hexagonal VTa2B6 (space group P6/mmm) | r2SCAN | electric field gradient Vzz at Ta: 10.4 ×10²¹ V/m² | quadrupole asymmetry parameter for tantalum: 0.01 | magnitude of the Ta quadrupole coupling constant: 797 MHz | highest NQR transition frequency for Ta: 171 MHz | electric field gradient Vzz at V: 1.20 ×10²¹ V/m² | quadrupole asymmetry parameter for vanadium: 0.26
orthorhombic PdRhY2 (space group Pmc21) | r2SCAN | electric field gradient Vzz at Rh: -1.52 ×10²¹ V/m² | quadrupole asymmetry parameter for rhodium: 0.81 | electric field gradient Vzz at Pd: 5.52 ×10²¹ V/m² | quadrupole asymmetry parameter for palladium: 0.56 | magnitude of the Pd quadrupole coupling constant: 88.2 MHz | highest NQR transition frequency for Pd: 25.1 MHz
hexagonal PbPdYb (space group P-62m) | r2SCAN | electric field gradient Vzz at Pb: -27.4 ×10²¹ V/m² | quadrupole asymmetry parameter for lead: 0.32
tetragonal Cu2LiP2 (space group I4/mmm) | r2SCAN | electric field gradient Vzz at Li: -0.01 ×10²¹ V/m² | electric field gradient Vzz at Cu: -0.81 ×10²¹ V/m² | quadrupole asymmetry parameter for copper: 0.00 | magnitude of the Cu quadrupole coupling constant: 4.32 MHz | highest NQR transition frequency for Cu: 2.16 MHz | electric field gradient Vzz at P: 5.05 ×10²¹ V/m²
monoclinic Nb2Y2C3 (space group C2/m) | r2SCAN | electric field gradient Vzz at Y: 2.91 ×10²¹ V/m² | quadrupole asymmetry parameter for yttrium: 0.73 | electric field gradient Vzz at Nb: -15.4 ×10²¹ V/m² | quadrupole asymmetry parameter for niobium: 0.69 | magnitude of the Nb quadrupole coupling constant: 119 MHz | highest NQR transition frequency for Nb: 19.1 MHz
monoclinic Pt3CaSi2 (space group C2/m) | r2SCAN | electric field gradient Vzz at Ca: 1.17 ×10²¹ V/m² | quadrupole asymmetry parameter for calcium: 0.99 | magnitude of the Ca quadrupole coupling constant: 1.15 MHz | highest NQR transition frequency for Ca: 0.221 MHz
orthorhombic Cu3RhTi2 (space group Fddd) | r2SCAN | electric field gradient Vzz at Ti: 2.67 ×10²¹ V/m² | quadrupole asymmetry parameter for titanium: 0.36 | magnitude of the Ti quadrupole coupling constant: 15.9 MHz | highest NQR transition frequency for Ti: 3.37 MHz | electric field gradient Vzz at Rh: -4.59 ×10²¹ V/m² | quadrupole asymmetry parameter for rhodium: 0.46
orthorhombic PtIrW (space group Imm2) | r2SCAN | electric field gradient Vzz at W: 4.81 ×10²¹ V/m²
CeNbN3 (space group P21/m) | r2SCAN | electric field gradient Vzz at Ce: 21.5 ×10²¹ V/m² | quadrupole asymmetry parameter for cerium: 0.74 | electric field gradient Vzz at Nb: -9.97 ×10²¹ V/m² | quadrupole asymmetry parameter for niobium: 0.67 | magnitude of the Nb quadrupole coupling constant: 77.2 MHz | highest NQR transition frequency for Nb: 12.4 MHz
tetragonal ZnCuTi2 (space group P4/mmm) | r2SCAN | electric field gradient Vzz at Ti: 0.36 ×10²¹ V/m² | quadrupole asymmetry parameter for titanium: 0.00 | magnitude of the Ti quadrupole coupling constant: 2.16 MHz | highest NQR transition frequency for Ti: 0.464 MHz | electric field gradient Vzz at Cu: 0.13 ×10²¹ V/m² | quadrupole asymmetry parameter for copper: 0.00
monoclinic RhNi2La6 (space group P21/c) | r2SCAN | electric field gradient Vzz at Ni: -6.37 ×10²¹ V/m² | quadrupole asymmetry parameter for nickel: 0.41 | magnitude of the Ni quadrupole coupling constant: 25.0 MHz | highest NQR transition frequency for Ni: 12.8 MHz | electric field gradient Vzz at Rh: 4.85 ×10²¹ V/m² | quadrupole asymmetry parameter for rhodium: 0.64
NbAu2Zn (space group P4/mmm) | r2SCAN | electric field gradient Vzz at Nb: 3.24 ×10²¹ V/m² | quadrupole asymmetry parameter for niobium: 0.00 | magnitude of the Nb quadrupole coupling constant: 25.1 MHz | highest NQR transition frequency for Nb: 4.18 MHz | electric field gradient Vzz at Zn: -0.21 ×10²¹ V/m² | quadrupole asymmetry parameter for zinc: 0.00
orthorhombic NH4InI3 (space group Pmm2) | r2SCAN+rVV10 | electric field gradient Vzz at N: -0.59 ×10²¹ V/m² | quadrupole asymmetry parameter for nitrogen: 0.93 | magnitude of the N quadrupole coupling constant: 0.291 MHz | highest NQR transition frequency for N: 0.286 MHz | electric field gradient Vzz at In: 2.45 ×10²¹ V/m² | quadrupole asymmetry parameter for indium: 0.15
CaRhPtGa2 (space group I-4m2) | r2SCAN | electric field gradient Vzz at Ga: -0.33 ×10²¹ V/m² | magnitude of the Ga quadrupole coupling constant: 1.36 MHz | highest NQR transition frequency for Ga: 0.681 MHz
tetragonal K2Rb2OCl2 (space group I4/mmm) | r2SCAN+rVV10 | electric field gradient Vzz at Cl: -0.97 ×10²¹ V/m² | quadrupole asymmetry parameter for chlorine: 0.00 | magnitude of the Cl quadrupole coupling constant: 1.92 MHz | highest NQR transition frequency for Cl: 0.960 MHz
AgCdScBr6 (space group P-31c) | r2SCAN+rVV10 | electric field gradient Vzz at Ag: -0.69 ×10²¹ V/m² | quadrupole asymmetry parameter for silver: 0.00 | electric field gradient Vzz at Cd: 0.62 ×10²¹ V/m² | quadrupole asymmetry parameter for cadmium: 0.00 | electric field gradient Vzz at Sc: -0.103 ×10²¹ V/m² | quadrupole asymmetry parameter for scandium: 0.00